Calculations on a trigonal CdAs₂O₆(101̄2)/SiO₂(001) (I4̄2d) stack with r2SCAN+rVV10 yield a smallest cross-interface atomic separation of 1.59 Å.